monoclinic bismuth orthovanadate [No. 5] / r²SCAN / effective mass of electrons 1.40 m0
orthorhombic Y3SbTe2 [No. 71] / r2SCAN+rVV10 / shortest Y–Sb distance 3.01 Å / shortest Y–Te distance 3.08 Å
orthorhombic RhV3 [No. 63] / r²SCAN / V-3d N(EF) per eV per V atom 0.60 / Rh-4d N(EF) per eV per Rh atom 0.36
Tb3InN [Pm-3m], (111) surface, ending in half a plane of N over Tb3In / r²SCAN / WF 3.9 eV
hexagonal Mo3Zn2O8 (11-20) surface [No. 186], outermost layer O, subsurface a half layer of O and Mo, from the bulk band edges / HSE / VBM depth below vacuum 6.3 eV [observed: Mo3Zn2O8 (P63mc): surface ionisation energy 6.3 eV (polycrystalline film, UPS)]
Pt(100) grown on Pr2O2S(01-11) / r2SCAN+rVV10 / minimum interfacial distance 2.10 Å / interfacial dipole shift 2.09 eV
Li2Ba2(O2)3 [P-1] / r²SCAN / magnetic moment 0.0 μB per atom
Ca3Ag2Sn4 [C2/m] / r²SCAN / stiffness matrix element C11 63.6 GPa / stiffness matrix element C12 47.9 GPa / stiffness matrix element C13 28.7 GPa / stiffness matrix element C22 93.7 GPa / stiffness matrix element C23 21.1 GPa / stiffness matrix element C33 100 GPa
Ti2TaVN2 [P4mm], -1.5% biaxial strain in the (100) plane / r²SCAN / computed bandgap energy 0.0 eV
monoclinic scandium vanadate [No. 14] / r²SCAN / electric field gradient (EFG) Vzz at scandium nuclei 4.04 ×10²¹ V/m² / asymmetry parameter of the electric field gradient at Sc 0.55 / Sc NQCC (absolute value) 21.5 MHz / position of the highest-frequency peak in the scandium NQR spectrum 4.46 MHz / electric field gradient (EFG) Vzz at vanadium nuclei 8.11 ×10²¹ V/m² / asymmetry parameter of the electric field gradient at V 0.72
monoclinic Nb3TaPN3 [No. 8] / GGA-PBEsol / cell volume per atom 12 Å³/atom
monoclinic AcLa2Na3Te6 [No. 12] / GGA-PBEsol / static dielectric constant 15
tetragonal AuCs2Br7 [No. 139] / r2SCAN+rVV10 shifted to the HSE06 gap / ordinary index no at 589 nm (E ⊥ c) 3.45 / RI at 589 nm (along c) 3.17
Ag(HF2)F3 [P-1] / r2SCAN+rVV10 / magnetic moment 0.0 μB per atom
cubic ZrSr2GeO6 [No. 225], mobile electrons / r2SCAN with spin–orbit coupling / thermoelectric power (TEP) at 300 K with doping of 1e+18 per cubic centimetre -585 uV/K / thermoelectric power (TEP) at 300 K with doping of 1e+19 per cubic centimetre -388 uV/K / thermoelectric power (TEP) at 300 K with doping of 1e+20 per cubic centimetre -203 uV/K / thermoelectric power (TEP) at 300 K with doping of 1e+21 per cubic centimetre -75 uV/K
hexagonal Cu3SrSi2 (10-10) surface [No. 194], 10.4 Å film / r2SCAN+D3(BJ) / γ_surf 1.6 J/m^2
Ta3W [Immm], (011) surface, ending in Ta over W / r²SCAN / WF 3.7 eV
P21/m MoTe2(001) on R-3m YOF(01-12) / r2SCAN+rVV10 / minimum interfacial distance 3.23 Å / interfacial dipole shift -0.05 eV
monoclinic Cr2GaKO8 [No. 12], nitrogen-for-oxygen substitution (N_O) (site 1 of 3), 1 in 24 / rMS-RPBEl / M_tot per cell 1.003 μB / maximum site-projected spin moment 0.569 μB
ZnBe2Si3N6 [C222] / r²SCAN / cell volume per atom 9 Å³/atom
Na3Sr3GaP4 [P63mc] / r2SCAN+rVV10 / bulk modulus B 42 GPa
cubic TiSr6O8 [No. 225] / r²SCAN / hole Fröhlich polaron binding energy 282 meV / large-polaron binding energy for electrons 233 meV
Y4Bi3P [Cmmm] / r2SCAN+rVV10 / real part ε1 of the complex permittivity for 633 nm light 7.6 / ε2 at 633 nm 11
CaCu2Al2 [P4/nmm] / PET-OMAD-S (machine-learned potential) / cell volume per atom 17 Å³/atom
TiFeGe [Pnma] / r2SCAN with spin–orbit coupling / magnetic polarization J (spin only) 0.55 T
SiO2 on Si(110), graded model / r2SCAN with dielectric-dependent hybrid r2SCAN band edges (remark: the glass was annealed by switching bonds; doubtful; this method missed its lab check) / barrier from the valence band of Si to the conduction band of SiO2 4.18 eV
ReO3-type scandium trifluoride, hafnium-for-scandium substitution (Hf_Sc) / r2SCAN with HSE06 band edges (remark: further charges may be stable) / ZPL energy for hole capture by the 0 charge state 7.48 eV / Franck-Condon shift dFC for capture of a hole by a center of charge 0 1.46 eV / average vibrational quantum for hole capture by a center of charge 0 79 meV / lower bound on the Huang–Rhys factor S for hole capture in charge state 0 18.7 / ΔEb (classical, nonradiative hole capture, q = 0) 6.17 eV / luminescence band maximum for radiative capture of a hole by the defect with charge 0 6.01 eV
KBr(110) (rock salt structure) covered by Mo(110) / r2SCAN+rVV10 (remark: this method failed a lab check: a work of adhesion's change between two substrates) / interface separation energy 0.58 J/m^2 / W_adh (upper limit 2 × metal surface energy) 0.58 J/m^2 / angle of contact 146 degrees
orthorhombic IrRhCr2 [No. 65] / r²SCAN / average spin moment ms per Cr site including the moments it induces 2.6 μB
Co2AsTe2, 2D sheet / DFT-LDA (remark: doubtful: it includes the strain energy of another functional's geometry) / formation enthalpy -0.3 eV per atom
monoclinic Tl3RbCs2Cl6 [No. 12] / r2SCAN+rVV10 / electron effective mass for density of states calculations 0.51 m0 / CB effective density of states at 300 K 9.2e+18 cm⁻³ / energy distance from the lowest conduction band to the next 0.57 eV / hole effective mass mp* 3.0 m0 / hole DOS effective mass 6.3 m0 / effective density of states in the valence band at 300 K 4e+20 cm⁻³
high-temperature monoclinic bismuth(III) phosphate / HSE / high-frequency dielectric constant ε∞ 3.65 / refractive index (RI) 1.91 / Δn 0.119 / R (below Eg) 0.098 / αel 9.12 Å³ per formula unit